Calculated properties

r2SCAN+rVV10 gives a-Ge0.15As0.22Te0.63 (remark: a learned potential made the glass) a vibrational entropy at 300 K of 5.63 k_B per atom and a zero-point energy of 20.8 meV atom⁻¹. r2SCAN+rVV10 gives Ge4SeS3 (No. 2) an isochoric molar heat capacity at 50 K of 63.2 J/(mol K), an isochoric molar heat capacity at 100 K of 124.0 J/(mol K), an isochoric molar heat capacity at 200 K of 172.8 J/(mol K), an isochoric molar heat capacity at 298 K of 186.4 J/(mol K), an isochoric molar heat capacity at 600 K of 196.0 J/(mol K) and an isochoric molar heat capacity at 1000 K of 198.4 J/(mol K). PBEsol+DMFT gives V2GaC (No. 194) a Sommerfeld coefficient γ of 6.636 mJ/(mol K²). r2SCAN+rVV10 gives K3Sc2HfTe6 (C2/m) a distance to the convex hull of 16 meV atom⁻¹, a cohesive energy (E_coh) of 4.08 eV/atom, a N(EF) of 0.44 per eV per atom, a γ_band of 12.5 mJ/(mol K²), a density of 5.07 g/cm^3 and a ΔEf with SOC of -1.329 eV/atom. r²SCAN predicts that Li3Sc2US6 (C2/m) has a distance to the convex hull of 33 meV atom⁻¹, a cohesive energy (E_coh) of 4.91 eV/atom, a N(EF) of 0.08 per eV per atom, a γ_band of 2.2 mJ/(mol K²), a density of 3.90 g/cm^3 and a ΔEf with SOC of -1.904 eV/atom. r²SCAN predicts that Sc3MgO (No. 8) has a distance to the convex hull of 56 meV atom⁻¹, a cohesive energy (E_coh) of 4.59 eV/atom, a N(EF) of 0.64 per eV per atom, a γ_band of 7.50 mJ/(mol K²) and a density of 2.96 g/cm^3. r²SCAN predicts that CoNi2Cu (No. 160) has a distance to the convex hull of 45 meV atom⁻¹, a cohesive energy (E_coh) of 4.45 eV/atom, a N(EF) of 0.84 per eV per atom, a γ_band of 7.96 mJ/(mol K²) and a density of 9.23 g/cm^3. r²SCAN predicts that Ta4SiC2P (P-6m2) has a distance to the convex hull of 45 meV atom⁻¹, a cohesive energy (E_coh) of 7.59 eV/atom, a N(EF) of 0.25 per eV per atom, a γ_band of 4.80 mJ/(mol K²), a density of 12.31 g/cm^3 and a ΔEf with SOC of -0.701 eV/atom. r²SCAN predicts that ScPdAl (No. 62) has a distance to the convex hull of 0.0 meV atom⁻¹, a cohesive energy (E_coh) of 4.80 eV/atom, a N(EF) of 0.45 per eV per atom, a γ_band of 3.15 mJ/(mol K²) and a density of 5.62 g/cm^3. r²SCAN predicts that Cs2Li2SrF7 (C2/m) has a distance to the convex hull of 67 meV atom⁻¹, a cohesive energy (E_coh) of 4.08 eV/atom, a N(EF) of 0.54 per eV per atom, a γ_band of 15.2 mJ/(mol K²) and a density of 4.52 g/cm^3. PBEsol+DMFT predicts that NiPtPdCu (No. 216) has a Sommerfeld coefficient γ of 28.116 mJ/(mol K²). GGA-PBEsol gives Zn2STe (P3m1) an entropy S at T = 298.15 K of 144.28 J/(mol K). r²SCAN gives Ca2YMg2 (No. 65) a distance to the convex hull of 66 meV atom⁻¹, a cohesive energy (E_coh) of 2.36 eV/atom, a N(EF) of 0.83 per eV per atom, a γ_band of 9.75 mJ/(mol K²) and a density of 2.20 g/cm^3. PBEsol+DMFT predicts that NbWSSe3 (P3m1) has a Sommerfeld coefficient γ of 7.908 mJ/(mol K²). r²SCAN predicts that Tm2ReC2 (No. 62) (remark: 4f levels left out) has a distance to the convex hull of 0.0 meV atom⁻¹, a N(EF) of 0.35 per eV per atom, a γ_band of 4.10 mJ/(mol K²), a density of 11.55 g/cm^3 and a ΔEf with SOC of -0.605 eV/atom. r2SCAN+rVV10 gives BiSF (No. 62) an isochoric molar heat capacity at 50 K of 22.5 J/(mol K), an isochoric molar heat capacity at 100 K of 45.0 J/(mol K), an isochoric molar heat capacity at 200 K of 64.2 J/(mol K), an isochoric molar heat capacity at 298 K of 69.6 J/(mol K), an isochoric molar heat capacity at 600 K of 73.5 J/(mol K) and an isochoric molar heat capacity at 1000 K of 74.4 J/(mol K). PBEsol+DMFT predicts that Ni2AgSb (No. 225) has a Sommerfeld coefficient γ of 6.664 mJ/(mol K²). r²SCAN predicts that TiNi14Si (No. 123) has a distance to the convex hull of 49 meV atom⁻¹, a cohesive energy (E_coh) of 4.83 eV/atom, a N(EF) of 1.23 per eV per atom, a γ_band of 46.4 mJ/(mol K²) and a density of 8.68 g/cm^3. r²SCAN gives ScMn4B4 (No. 86) a distance to the convex hull of 154 meV atom⁻¹, a cohesive energy (E_coh) of 4.99 eV/atom, a N(EF) of 0.39 per eV per atom, a γ_band of 8.28 mJ/(mol K²) and a density of 5.52 g/cm^3. PBEsol+DMFT predicts that GdCo2IrPt2 (No. 74) has a Sommerfeld coefficient γ of 48.282 mJ/(mol K²). In experiments on V0.75Ti0.25 (alloy, bcc, Im-3m), the Sommerfeld coefficient is 10.6 mJ/(mol K²) (normal state). PBEsol+DMFT at 600 K with a fixed double counting predicts that TiV3 (No. 225) (double counting: fixed, bands: pbesol, kelvin: 600) has a magnetic-ion character at the poorer band edge in DMFT, set to 0 if gapless or if a wide band determines the gap of 0.00 % and an electronic heat capacity coefficient by DMFT of 28.84 mJ/(mol K²). r²SCAN gives Zr5Ga2Sb (I4/mcm) a distance to the convex hull of 25 meV atom⁻¹, a cohesive energy (E_coh) of 5.26 eV/atom, a N(EF) of 0.95 per eV per atom, a γ_band of 17.92 mJ/(mol K²), a density of 7.14 g/cm^3 and a ΔEf with SOC of -0.674 eV/atom. r²SCAN gives Li2Hg2In (No. 127) a distance to the convex hull of 9 meV atom⁻¹, a cohesive energy (E_coh) of 1.61 eV/atom, a N(EF) of 0.32 per eV per atom, a γ_band of 3.75 mJ/(mol K²), a density of 8.80 g/cm^3 and a ΔEf with SOC of -0.350 eV/atom. r²SCAN predicts that Y7Ir2Se2 (No. 44) has a distance to the convex hull of 13 meV atom⁻¹, a cohesive energy (E_coh) of 5.54 eV/atom, a N(EF) of 0.54 per eV per atom, a γ_band of 14.1 mJ/(mol K²), a density of 7.00 g/cm^3 and a ΔEf with SOC of -1.157 eV/atom.